formula  symmetry  theory  remark  result
triclinic Al₂GaInN₄  #1  r²SCAN  -  cell volume V 188.8 Å³; number of atoms in the cell 16
orthorhombic In₂Sr₃Ba₆As₆Te₃  #39  r2SCAN+rVV10  -  unit cell volume 2822 Å³; number of formula units Z 4; volume per atom 35.28 Å³
antiperovskite Ca₃NBi  #221  LDA  -  unit cell volume (5 atoms) 109.9 Å³; volume per atom 21.97 Å³
orthorhombic Ba₂Te₂SeS₃  #38  PET-MAD-S 1.6 (machine-learned potential)  -  unit cell volume 470.7 Å³; number of formula units Z 2; volume per atom 29.42 Å³
trigonal Ge₃I₄Br₂  #164  r2SCAN+D4  -  unit-cell volume 307.3 Å³; number of formula units Z 1
M'-YTaO4  P2/c  PET-OMAD-S (machine-learned potential)  -  unit cell volume (Z = 2) 145.2 Å³
orthorhombic Ga₃AsSb₂  #44  r²SCAN  -  unit cell volume 320.4 Å³; number of atoms in the cell 12
monoclinic Al₃In₃AuCuCo₂  #6  PBE  -  unit-cell volume (10 atoms) 174.2 Å³
monoclinic Os₄Sr₇O₁₉  #12  r²SCAN  -  cell volume V 780.0 Å³; number of atoms in the cell 60; volume per atom 13.00 Å³
orthorhombic GeSiO₄  #65  LDA  -  unit-cell volume 100.7 Å³; number of formula units Z 2
monoclinic CdMgS₂  #8  AM05  -  unit cell volume (16 atoms) 381.9 Å³; volume per atom 23.87 Å³
rock-salt MgS  Fm-3m  r2SCAN+rVV10  -  conventional cell volume 139.8 Å³; number of formula units Z 4; volume per atom 17.47 Å³
monoclinic PtSnSe₄  #10  LDA  -  unit cell volume (Z = 1) 138.4 Å³
rhombohedral Al₂Ga₂B₃As₇  #160  r²SCAN  -  unit cell volume (hexagonal axes) 791.8 Å³; number of formula units Z 3; volume per atom 18.85 Å³
hexagonal Ga₂CuInO₄  #187  SevenNet-l3i5+D3(BJ) (machine-learned potential)  -  volume of the unit cell (Z = 1) 95.99 Å³; volume per atom 12.00 Å³
tetragonal Pt₃NiSr₂Ge₄  #115  r²SCAN  -  unit cell volume 192.1 Å³; number of formula units Z 1
tetragonal In₂O₃  #137  r²SCAN  -  unit cell volume (Z = 2) 135.1 Å³; volume per atom 13.51 Å³
tetragonal PbSnBa₂O₆  #123  r2SCAN+rVV10  -  conventional cell volume 147.9 Å³; number of atoms in the cell 10
hexagonal AlBN₂  #187  rev-vdW-DF2  -  unit cell volume 49.68 Å³; number of formula units Z 1; volume per atom 12.42 Å³
antiperovskite Mn3PtN  Pm-3m  HSE06  not the ground state  cell volume (Z = 1) 66.13 Å³
tetragonal ZnCaSr  #129  PBEsol  -  cell volume (6 atoms) 199.4 Å³
hexagonal In₃Hf₅  #193  r²SCAN  -  unit cell volume (16 atoms) 353.6 Å³
rock-salt NaCl  -  WC  -  unit cell volume (8 atoms) 179.0 Å³
rhombohedral Ni₅NbP₆O₂₄  #146  r2SCAN+U  -  unit cell volume (hexagonal axes, Z = 3) 1300 Å³; volume per atom 12.04 Å³
C15 Cr₂Nb  -  LAK  -  cell volume V (24 atoms) 375.6 Å³; volume per atom 15.65 Å³
trigonal Cu₂Ni  #164  OFR2  -  unit cell volume 32.80 Å³; number of atoms in the cell 3
BaRu2Ge2  Fddd  BEEF-vdW  -  unit cell volume (Z = 8) 888.1 Å³
rhombohedral Bi₄S₃Te₃  #160  LDA  -  volume of the unit cell (hexagonal axes, 30 atoms) 848.7 Å³; volume per atom 28.29 Å³
rhombohedral ScHBrI  #160  HSE06+D3(BJ)  -  unit cell volume (hexagonal axes, 12 atoms) 243.6 Å³
monoclinic Mg₃B₂N₄  #13  r²SCAN  -  unit cell volume 259.0 Å³; number of formula units Z 2
tetragonal MgSr₅N₂Sb₂  #139  r²SCAN  -  volume of the unit cell 519.1 Å³; number of atoms in the cell 20
Ta4W5  P-3m1  AM05  -  unit cell volume 147.2 Å³; number of atoms in the cell 9